Calculations on AlGaInSb3 (Cm) with PET-OMAD-S (machine-learned potential) yield a lowest optical phonon at the zone centre (negative if imaginary) of 43.35 cm⁻¹, a mean linear thermal expansion coefficient at 300 K of 4.923 10⁻⁶/K, a mean Grüneisen parameter at 300 K of 0.529, a heat capacity at constant pressure at 300 K of 142.08 J/(mol K) and an entropy at 298.15 K of 237.06 J/(mol K). Calculations on In5Ru6Ta (Cmmm) with r²SCAN yield an energy above hull of 105 meV/atom, a cohesive energy of 4.96 eV/atom, a states at Fermi level of 0.60 per eV per atom, an unenhanced Sommerfeld coefficient of 16.9 mJ/(mol K²), a density of 11.61 g/cm³ and a formation energy with spin-orbit coupling of -0.150 eV/atom. With r²SCAN, we obtain for AgIn3Y2 (Pmm2) an energy above hull of 30 meV/atom, a cohesive energy of 3.59 eV/atom, a states at Fermi level of 0.54 per eV per atom, an unenhanced Sommerfeld coefficient of 7.68 mJ/(mol K²) and a density of 7.15 g/cm³. Calculations on CuKSe2TeTi (Cmcm) with r2SCAN+rVV10 yield an energy above hull of 39 meV/atom, a cohesive energy of 3.99 eV/atom, a states at Fermi level of 0.12 per eV per atom, an unenhanced Sommerfeld coefficient of 1.74 mJ/(mol K²), a density of 4.90 g/cm³ and a formation energy with spin-orbit coupling of -1.006 eV/atom.